| crystal | space group | method | result |
|---|---|---|---|
| MnNi9Al2 | No. 123 | r2SCAN meta-GGA | quadrupole coupling size (Al) 0.185 MHz; highest NQR line (Al) 0.055 MHz |
| Sc6Ge2Te3S | C2/m | r2SCAN meta-GGA | quadrupole coupling size (S) 1.66 MHz; highest NQR line (S) 0.836 MHz |
| Ba2PdZn6Al | No. 166 | r2SCAN meta-GGA | quadrupole coupling size (Pd) 37.2 MHz; highest NQR line (Pd) 11.2 MHz; field gradient Vzz (Zn) -6.78 ×10²¹ V/m²; field gradient's asymmetry (Zn) 0.02; quadrupole coupling size (Zn) 20.0 MHz; highest NQR line (Zn) 6.00 MHz |
| P3-type NaVS2 | - | r2SCAN meta-GGA | quadrupole coupling size (V) 7.36 MHz; highest NQR line (V) 1.50 MHz |
| CuGa3As2Se2 | P-4m2 | r2SCAN meta-GGA | quadrupole coupling size (As) 4.60 MHz; highest NQR line (As) 2.60 MHz; field gradient Vzz (Se) -19.2 ×10²¹ V/m²; field gradient's asymmetry (Se) 0.78 |
| BaMnAlF7 | No. 15 | r²SCAN+U | quadrupole coupling size (Al) 2.64 MHz; highest NQR line (Al) 0.781 MHz |
| gypsum (CaSO4·2H2O) | - | r²SCAN+rVV10 | quadrupole coupling size (S) 1.21 MHz; highest NQR line (S) 0.623 MHz |
| Mn2ZnN | No. 12 | r2SCAN meta-GGA | quadrupole coupling size (Zn) 13.9 MHz; highest NQR line (Zn) 4.06 MHz; field gradient Vzz (N) 1.08 ×10²¹ V/m²; field gradient's asymmetry (N) 0.31; quadrupole coupling size (N) 0.534 MHz; highest NQR line (N) 0.441 MHz |
| CrPd14Ga | P4/mmm | r2SCAN meta-GGA | quadrupole coupling size (Ga) 4.34 MHz; highest NQR line (Ga) 2.17 MHz |
| K2Ga2As2O | C2/m | r2SCAN meta-GGA | quadrupole coupling size (Ga) 8.43 MHz; highest NQR line (Ga) 4.27 MHz; field gradient Vzz (As) -6.15 ×10²¹ V/m²; field gradient's asymmetry (As) 0.80; quadrupole coupling size (As) 46.3 MHz; highest NQR line (As) 25.5 MHz |
| CaCo2Ga5 | No. 71 | r2SCAN meta-GGA | quadrupole coupling size (Co) 8.15 MHz; highest NQR line (Co) 1.66 MHz |
| Ba4MnSb4 | No. 137 | r²SCAN+rVV10 | quadrupole coupling size (Mn) 12.5 MHz; highest NQR line (Mn) 3.74 MHz; field gradient Vzz (Sb) -7.03 ×10²¹ V/m²; field gradient's asymmetry (Sb) 0.79; quadrupole coupling size (Sb) 92.2 MHz; highest NQR line (Sb) 25.3 MHz |